Within PBEsol+SOC, cubic perovskite BaNbO3 (space group Pm-3m) is found to have a calculated band gap of 0.0 eV.
the Fe-Co compound FeCo2 (space group P2/m, monoclinic) was studied in HSE, where its calculated band gap equals 0.0 eV.